Within PBEsol+DMFT, cubic SnNiRuSc in F-43m, cubic is found to have a linear specific heat coefficient γ of 9.332 mJ/(mol K²).